Calculations on Y3Rh4Sn4 [Immm] with r2SCAN yield a states at the Fermi level of 0.52 per eV per atom.
With r2SCAN, we obtain for Cu2MnGeSe4 [Pmn21] a rms displacement at 298 K (Ge, a) of 0.099 Å, a rms displacement at 298 K (Ge, b) of 0.098 Å, a rms displacement at 298 K (Ge, c) of 0.095 Å, a rms displacement at 298 K (Se, a) of 0.107 Å, a rms displacement at 298 K (Se, b) of 0.107 Å and a rms displacement at 298 K (Se, c) of 0.102 Å.